Computed values

When Sr$_{5}$Zn$_{5}$Ga$_{2}$ [C2/m, monoclinic] is calculated with DFT-r2SCAN, the B$_{0}$ is 28 GPa. When LaRh$_{2}$SiAs [I4mm, tetragonal] is calculated with r²SCAN+SOC, the N(E) within ~0.2 eV of E$_{F}$ is 0.535 states/eV per atom. When Zr$_{2}$Zn$_{3}$In [Fmmm, orthorhombic] is calculated with DFT-r2SCAN, the zirconium 4d occupation number per atom is 3.5, the occupied Zr 4d band center relative to the Fermi level is -1.71 eV, the zinc 3d occupation number per atom is 9.9, the occupied Zn 3d band center relative to the Fermi level is -7.30 eV, the indium 5s occupation number per atom is 1.3 and the occupied In 5s band center relative to the Fermi level is -6.37 eV. When SrCuInTe3 [P21/m] is calculated with r²SCAN+rVV10, the rms atomic displacement of strontium per Cartesian direction at 0 K is 0.047 angstrom, the rms atomic displacement of copper per Cartesian direction at 0 K is 0.053 angstrom, the rms atomic displacement of indium per Cartesian direction at 0 K is 0.044 angstrom and the rms atomic displacement of tellurium per Cartesian direction at 0 K is 0.041 angstrom. When TiRu(100) grown on Bi$_{2}$Al$_{4}$O$_{9}$(010) is calculated with r²SCAN+rVV10, the minimum distance across the interface d$_{min}$ is 1.86 angstrom and the interface dipole potential step ΔV is 0.730 eV. When CsBi3Se5 [Pnma] is calculated with r²SCANh, the calculated electronic band gap is 1.6 eV. When Mg$_{3}$Rh$_{2}$PtZn$_{3}$ [P$\bar{6}$2m, hexagonal] is calculated with DFT-r2SCAN, the principal EFG component V$_{zz}$ at the Zn site is -5.06 ×10²¹ V/m², the zinc electric field gradient (EFG) asymmetry parameter is 0.30, the magnitude of C$_{Q}$(Zn) is 14.9 MHz and the highest-frequency Zn NQR line is 4.40 MHz. We ran DFT-r2SCAN on LuMn$_{6}$Sn$_{6}$ [P6/mmm, hexagonal] and found that its mass density is 8.17 g cm⁻³, its formation energy ΔE$_{cp}$ relative to the most competing phases is 1 meV per atom, its atomization energy per atom is 3.49 eV atom⁻¹ and its density of states at the Fermi energy is 0.51 per eV per atom. We ran r²SCAN+U on Ba$_{2}$CrO$_{4}$ [P2$_{1}$/c, monoclinic] and found that its F$_{vib}$(50 K) is 51 meV per atom, its F$_{vib}$(100 K) is 48 meV per atom, its F$_{vib}$(200 K) is 32 meV per atom, its F$_{vib}$(298 K) is 7 meV per atom, its F$_{vib}$(600 K) is -109 meV per atom and its F$_{vib}$(1000 K) is -318 meV per atom. When electrons in SrYAgSe2S [Cmcm] is calculated with HSE06 + spin-orbit coupling, the thermopower S with 1e+18 carriers/cm³ at 300 K is -437 uV/K, the thermopower S with 1e+19 carriers/cm³ at 300 K is -245 uV/K, the thermopower S with 1e+20 carriers/cm³ at 300 K is -90 uV/K and the thermopower S with 1e+21 carriers/cm³ at 300 K is -27 uV/K. When AgBC$_{4}$PN$_{3}$ [R3m, rhombohedral] (+2.4% uniaxial strain along [11-20]) is calculated with DFT-HSE06, the atomic volume is 21 Å3/atom. When bromine replacing sulfur (Br$_{\mathrm{S}}$) in Sr$_{2}$P$_{2}$S$_{6}$ [P2$_{1}$/c, monoclinic] (site 4e at 0.36 0.5 0.26) is calculated with r²SCAN with HSE06 band edges, the PL band width W(300 K) for electron capture by the +1 state is 0.61 eV. When Cs$_{5}$H$_{2}$F$_{3}$ [C2/m, monoclinic] is calculated with r²SCAN+rVV10, the hole effective mass along the b axis is 2.2 m_0, the m$_{h}$* (14° from c*) is 16 m_0 and the hole effective mass at 14° from the a axis is 37 m_0. We ran DFT-r2SCAN on IrPS [P2$_{1}$/c, monoclinic] and found that its atomic volume is 16 Å3/atom. We ran r²SCAN+U on SrFeP$_{2}$O$_{7}$ [P2$_{1}$/c, monoclinic] and found that its P–O nearest-neighbor distance is 1.51 angstrom, its Fe–O nearest-neighbor distance is 1.99 angstrom and its Sr–O nearest-neighbor distance is 2.54 angstrom. When ordered CuCdS$_{0.5}$Se$_{1.5}$ [Cmmm, orthorhombic] is calculated with PBEsol+D3(BJ), the N(E) within ~0.2 eV of E$_{F}$ is 0.508 states/eV per atom. When Ge$_{4}$C [R3m, rhombohedral] (+3% biaxial strain in the (0001) plane, other dimensions held) is calculated with DFT-HSE06, the N(E) within ~0.2 eV of E$_{F}$ is 0.070 states/eV per atom, the energy difference ΔE with respect to the unstrained lattice is 21.02 meV per atom and the average in-plane stress (σ$_{xx}$ + σ$_{yy}$)/2 (tensile > 0) is 5.697 GPa. We ran DFT-r2SCAN on SmCoGe$_{2}$ [Cmcm, orthorhombic] and found that its λ at the reflectance dip is 570 nm and its R$_{min}$ at the reflectivity dip is 39 %. We ran DFT-r2SCAN on the DyGa$_{2}$Sn$_{14}$(211) surface [F$\bar{4}$3m, cubic] and found that its E$_{surf}$ is 0.6 J/m². We ran DFT-r2SCAN on Ta3MnRu4 [Pmmm] and found that its Ta–Ru nearest-neighbor distance is 2.63 angstrom and its Mn–Ru nearest-neighbor distance is 2.71 angstrom. We ran DFT-r2SCAN on Mg2Ti3O8 [C2/m] and found that its convex hull distance ΔE$_{hull}$ is 62 meV per atom, its atomization energy per atom is 6.29 eV atom⁻¹ and its mass density is 3.77 g cm⁻³. When MgCo$_{4}$Ga$_{5}$ [P4/mmm, tetragonal] is calculated with DFT-r2SCAN, the shear elastic modulus is 52.8 GPa, the E-modulus is 139 GPa, the negative ratio of transverse to axial strain is 0.32, the mass density is 7.83 g cm⁻³, the bulk modulus of elasticity is 126 GPa and the universal elastic anisotropy index is 0.41. When SrLaCoO$_{4}$ [Cmcm, orthorhombic] is calculated with r²SCAN+U, the mass density is 6.53 g cm⁻³. We ran r²SCAN with HSE06 band edges on Zn vacancy in CdZn2S3 [Cc] (site 4a at 0.0 0.25 0.5) and found that its (0/+2) level relative to the valence band maximum is 0.55 eV, its (0/+2) level's depth below the conduction band minimum is 2.27 eV, its (-2/-1) level relative to the valence band maximum is 1.21 eV and its (-2/-1) level's depth below the conduction band minimum is 1.61 eV.